Within r2SCAN, YAB (YAB) (remark: signs depend on the cell's orientation) is found to have a Pockels coefficient (r11) of 1.42 pm/V and a Pockels coefficient (r41) of 0.12 pm/V.